Simulation summary

Mg3Hg2Se5 in R3m, no. 160
functional: r2SCAN+rVV10
formation energy: -0.95 eV/atom